Simulation summary

TaW2MoGe8 in Pm, neutral vacancy on the Ge sublattice (site 2 of 8), 24-atom simulation cell; r2SCAN; electronic density of states near the Fermi level (within about 0.4 eV): 0.359 states/eV per atom
B2 CoSi, Li substituting for Si, 1 out of 16; r2SCAN+rVV10; electronic density of states near the Fermi level (within about 0.4 eV): 0.191 states/eV per atom; spin polarisation in the vicinity of the Fermi level: 17.05 %; total spin magnetic moment of the cell: 13.38 μB; largest local spin magnetic moment μ_spin: 0.925 μB
Ba3MoN3 in Cmcm; LDA; electronic density of states near the Fermi level (within about 0.4 eV): 0.412 states/eV per atom
V2Mn3Au in P6_3/mmc, same cell size and shape as Nb2Mn3Au; r2SCAN; electronic density of states near the Fermi level (within about 0.4 eV): 1.169 states/eV per atom; G_VRH: 62.06 GPa; Young's modulus (Voigt–Reuss–Hill average): 163.7 GPa; elastic stiffness constant C11: 238.2 GPa; elastic stiffness constant C12: 97.22 GPa; elastic stiffness constant C13: 113.1 GPa